Computed values

Within DFT (r2SCAN), Ag₂ZnSiO₄ (#7) (+1.6% (001) biaxial strain) is found to have a longest distance from Si to its first shell of neighbours of 1.646 Å and a strain normal to the (001) plane of -1.930 %.